First-principles data

Calculations on tetragonal CrFePt2 (No. 119) with r2SCAN yield a unit cell volume (8 atoms) of 113.9 Å³. Calculations on Zr2CoNiSb2 (I-42d) with MACE-MPA-0 (machine-learned potential) yield a unit cell volume of 450.4 Å³, a number of atoms in the cell of 24 and a volume per atom of 18.77 Å³. Calculations on orthorhombic Mo2WVS8 (No. 25) with PBE+D3(BJ) yield a cell volume V of 204.1 Å³ and a number of atoms in the cell of 12. Calculations on TaNb2N3 (Pmn21) with PET-OMAD-S (machine-learned potential) yield a volume of the unit cell of 127.9 Å³ and a number of atoms in the cell of 12. Calculations on Zr$_3$TiCo$_4$Sb$_4$ (P$\bar{4}$3m, no. 215) with r2SCAN yield a volume of the conventional unit cell of 217.9 Å³, a number of formula units Z of 1 and a volume per atom of 18.16 Å³. Calculations on Y$_2$S (P4/nmm, no. 129) with LDA yield a conventional cell volume (6 atoms) of 145.8 Å³. Calculations on MgCdGa7 (Imm2) with HISS yield a unit cell volume (18 atoms) of 336.6 Å³. Calculations on Mg3CdI8 (R-3m) with r2SCAN+rVV10 yield a unit cell volume (hexagonal axes) of 1255 Å³, a number of atoms in the cell of 36 and a volume per atom of 34.86 Å³.